Computed values

crystal, space group, case, method, isomer shift against InSb (Sb) [mm/s], quadrupole coupling (Sb) [mm/s], field gradient Vzz (Sb) [×10²¹ V/m²], field gradient's asymmetry (Sb)
Ni₁₂Al₃Sb, "P4/mmm, #123", 121Sb Mössbauer resonance, r2SCAN meta-GGA, 2.75, -2.75, 6.27, 0.00
Sr2GaSbAs, P21/m, 121Sb Mössbauer spectrum, r2SCAN+rVV10, 0.28, 6.79, -15.5, 0.96
Hf₆AuSb₂, "P-62m, #189", 121Sb Mössbauer resonance, r2SCAN meta-GGA, 2.46, -0.53, 1.22, 0.00
Ba₄SbPO, "I4mm, #107", 121Sb Mössbauer resonance, r2SCAN+rVV10, 1.28, 2.56, -5.85, 0.00
CmZnSbO, P4/nmm, 121Sb Mössbauer spectrum, r2SCAN meta-GGA, 0.78, -2.54, 5.80, 0.00
ScRhSb, Pnma, 121Sb Mössbauer spectrum, r2SCAN meta-GGA, 2.56, -3.58, 8.16, 0.27
Sb₃NS₃, "P6₃/m, #176", 121Sb Mössbauer resonance, r2SCAN+rVV10, -5.34, 13.15, -30.0, 0.16
AgPdSbO₄, "Imma, #74", 121Sb Mössbauer resonance, r2SCAN meta-GGA, 6.81, 4.01, -9.15, 0.34